DFT results

formula & space group & method & mean ε2 over 800–2500 nm (interband only, no Drude term) \\
\hline
orthorhombic Au$_2$YSi & Pnma & r²SCAN & 22 \\
orthorhombic Rh$_2$LaSb & Pnma & r²SCAN & 29 \\
monoclinic Pd$_3$Si & C2/m & r²SCAN & 48 \\
hexagonal ZnIrTa & P$\bar{6}$2m & r²SCAN & 23 \\
tetragonal InTaHf$_2$ & P4/mmm & r²SCAN & 22 \\
tetragonal GaIr$_2$Mg & P4/mmm & r²SCAN & 10 \\
orthorhombic Pt$_3$BaGeSb & Cmcm & r²SCAN & 13 \\
tetragonal GaHf$_2$As$_3$ & P$\bar{4}$m2 & r²SCAN & 24 \\
orthorhombic IrYB$_4$ & Cmmm & r²SCAN & 13 \\
monoclinic In$_2$Au$_2$Pd$_3$ & C2/m & r²SCAN & 18 \\
Y2NbIr4Ga3 & P-4m2 & r²SCAN & 32 \\
Sc6IrSb2 & P-62m & r²SCAN & 29 \\